r2SCAN+rVV10 gives Cs4H2BrF (space group Imma, #74) a convex hull distance ΔE_hull of 64 meV atom⁻¹, a cohesion energy of 2.60 eV/atom and a volumetric mass density of 3.85 g cm⁻³.
r2SCAN+rVV10 with HSE06 band edges predicts that Se_Te in Zn4TeSe3 (space group P-43m, #215) (defect formation energy minimized over growth conditions) (remark: Its formation energy is below zero at every Fermi level, so either the crystal takes up this defect in bulk, or a competing phase that would limit it isn't listed) has a midgap formation energy of -0.12 eV.
r2SCAN+rVV10 with HSE06 band edges gives Fm-3m CaSe(100) on Fm-3m NiO(100) a valence band offset (CaSe relative to NiO) of 1.35 eV and a conduction band offset (CaSe relative to NiO) of -0.43 eV.
r2SCAN+rVV10 with HSE06 band edges gives Se_i in As2SeS2 (space group P21/c, #14) (remark: further charges may be stable) an unpaired electron number in the q = +2 state of 0.00, an unpaired electron number in the q = +1 state of 1 and an unpaired electron number in the q = 0 state of 0.00.
r2SCAN + SOC predicts that C16H11NO3 (space group P-1) has a r2SCAN-calculated gap including spin-orbit effects of 0.94 eV.
r²SCAN gives Ag2BiSnSe4 (space group R3m, #160) an imaginary part of the dielectric constant due to interband transitions at 3 eV of 22 and an imaginary part of the dielectric constant due to interband transitions at 5 eV of 4.2.
r2SCAN+rVV10 predicts that PaHBrCl (space group R3m) has a volume of 22 A^3/atom.
r²SCAN predicts that Ca3Si (space group Pnma, #62) has a localized surface plasmon resonance quality factor −ε_1/ε_2 at 633 nm of 0.00, a solar-weighted absorptance of an optically thick sample of 51 %, a visible light transmittance of a 10 nm film of 31 %, a hyperbolic spectral bandwidth Δ(ħω) of 0.00 eV and an average interband dielectric loss factor ε″ over the 800–2500 nm band of 17.